Calculated properties

PBEsol, with the gap widened to HSE06's gives AgMg2InTe4 (space group I-42m) (carriers: holes) an electronic permittivity with the gap widened to HSE06's of 6.8 and a static permittivity with the gap widened to HSE06's of 9.2.